Crystal	Space group	Case	Functional	Remark	Electron effective mass [m₀]
O4 Sr1 Tm2	Pnma	-	r2SCAN	-	0.72
ordered Ba0.5Sr1.5AuO2I	Cm	-	r2SCAN	doubtful	0.63
Cs3 Nb1 O4	Imm2	+1.5% (001) biaxial strain	r2SCAN	-	0.55
Mg2Cd2HgSeTe4	Cm	-	optPBE-vdW	-	0.09
K3 O8 P2 Tb1	P21/m	-	r2SCAN	-	0.68
Cs2 Gd1 La1 S4	P-3m1	-	r2SCAN+rVV10	-	0.65
Ba1 O6 Sb1 V1	P312	-	r2SCAN	-	1.09
Cm2GeMoO8	I-4	-	r2SCAN	-	3.90
Br1 Cs1 Fe1 I2	C2/m	-	HISS	doubtful: it relaxed to a cell whose proportions differ from the given one's by over 8%	1.70
As2 Cl1 Lu1 O4	P4/mmm	-	r2SCAN	-	0.28
I6 In2 Rb1 Ti1	P1	-	r2SCAN+U+rVV10	-	8.40
C16H17BrN2O4	P-1	-	r2SCAN+rVV10	-	11.00
MgGa2Se2S2	C2	on the lattice of MgAl2Se2S2	mTASK	-	0.27
C7H9BrClNO4	P-1	-	r2SCAN+rVV10	-	4.90
Cu2 Li2 Pu1 S4	C2/m	-	r2SCAN	-	5.40
orthorhombic perovskite scandium chromite	-	-	r2SCAN+U	-	1.80
Ba1 Co3 O6	C2/m	-	r2SCAN+U	-	40.00
C7H5NS5	P-1	-1% uniaxial deformation along [100]	rVV10	-	1.31
CrCm2O6	C2/c	-	r2SCAN	-	5.60
Ca1 Cr1 Mg30 O32	P4/mmm	-	r2SCAN+U	-	29.00
rhodium triammine trichloride	P21/m	-	r2SCAN+rVV10	-	2.70
SeO2	P41212	-	r2SCAN	-	2.60
C20H16	P-1	at 4.5 GPa	r2SCAN+D3(BJ)	doubtful	2.99
C10H6Cl2N2S2	P-1	-	r2SCAN+rVV10	-	0.93
ordered InP0.875As0.125	R3m	-	LDA	doubtful: the gap is so narrow that the bands may be inverted	0.03
Ag1 Br4 Cl1	P-1	-	r2SCAN+rVV10	-	0.56
C15H10N4	P-1	-	r2SCAN+rVV10	-	9.00
Ac1 O6 Pu1 Rb2	Fm-3m	-	r2SCAN	-	24.00
Ac1 La5 N6	C2/m	-	r2SCAN	-	0.27
Ge2Sn3ZnO6	P4mm	-	HSE06	-	0.38
pyrochlore calcium pyrotantalate	-	-2% (001) biaxial strain	HSE06	-	0.67
C13H8Br2ClN3O2	P-1	-	r2SCAN+rVV10	-	5.10